| Compound | Symmetry | Theory | Remark | Result |
|---|---|---|---|---|
| Bi₂RuFeO₆ | No. 25 | DFT (PBE) | doubtful; another spin order may be lower | total moment μ_tot 3.33 μB per formula unit |
| SrZnOSe | No. 186 | DFT (r2SCAN) | - | magnetic moment per formula unit 0.00 μB |